DFT results

| crystal | symmetry | system | functional | result |
|---|---|---|---|---|
| Sc$_{3}$AlGeO$_{8}$ | Cm | - | MACE-MPA-0+D3(BJ) (machine-learned potential) | frequency of the lowest Γ-point optical mode (negative values denote imaginary frequencies) 97.65 cm⁻¹ |
| Nb3Hg | Pm-3n | - | SevenNet-0 (machine-learned potential) | frequency of the lowest Γ-point optical mode (negative values denote imaginary frequencies) 83.50 cm⁻¹ |
| KLaSe$_{2}$ | P6$_{3}$/mmc | - | LDA | frequency of the lowest Γ-point optical mode (negative values denote imaginary frequencies) 34.61 cm⁻¹ |
| In$_{2}$Ga$_{2}$Al$_{3}$As$_{7}$ | R3m | - | PET-OMat-S (machine-learned potential) | frequency of the lowest Γ-point optical mode (negative values denote imaginary frequencies) 30.10 cm⁻¹; lattice thermal conductivity at 300 K, averaged over x, y and z 14.62 W/(m K); κ$_{L}$ perpendicular to c at 300 K 17.78 W/(m K); κ$_{L}$ along the c axis at 300 K 8.293 W/(m K); isotropic average of the lattice thermal conductivity tensor at 300 K in the absence of isotopic disorder 14.69 W/(m K) |
| BaMnGe | P4/nmm | - | PET-OMat-S (machine-learned potential) | frequency of the lowest Γ-point optical mode (negative values denote imaginary frequencies) 52.27 cm⁻¹ |
| Ti$_{5}$Si | R32 | - | HSE06 | frequency of the lowest Γ-point optical mode (negative values denote imaginary frequencies) 131.7 cm⁻¹ |
| RuPt | P4/mmm | +3.6% shear deformation between [100] and [001] | optB88-vdW | frequency of the lowest Γ-point optical mode (negative values denote imaginary frequencies) 139.0 cm⁻¹ |
| WRuCu2 | Cmcm | - | r²SCAN | frequency of the lowest Γ-point optical mode (negative values denote imaginary frequencies) 27.86 cm⁻¹ |
| CsNdO$_{2}$ | R$\bar{3}$m | under an applied pressure of 4 GPa | vdW-DF2 | frequency of the lowest Γ-point optical mode (negative values denote imaginary frequencies) 53.65 cm⁻¹ |
| Na2HfCl2Br4 | C2/m | on the lattice of In2HfCl2Br4 | PBEsol | frequency of the lowest Γ-point optical mode (negative values denote imaginary frequencies) -32.70 cm⁻¹; average high-frequency dielectric constant 3.334; polarization-averaged long-wavelength refractive index 1.826 |
| Mo$_{4}$Ag | I4/m | - | PBEsol | frequency of the lowest Γ-point optical mode (negative values denote imaginary frequencies) 135.2 cm⁻¹; phonon-limited in-plane resistivity ρ$_{ab}$ at 300 K 46.76 μΩ cm; c-axis resistivity due to electron-phonon scattering at 300 K 35.30 μΩ cm; EPC constant λ 0.860; average distance an electron travels between collisions at 300 K 2.816 nm |
| RbNaMgO$_{2}$ | C2/c | +3% (001) biaxial strain, out-of-plane dimension fixed | r²SCAN+D3(BJ) | frequency of the lowest Γ-point optical mode (negative values denote imaginary frequencies) 54.34 cm⁻¹; average high-frequency dielectric constant 2.827; polarization-averaged long-wavelength refractive index 1.681 |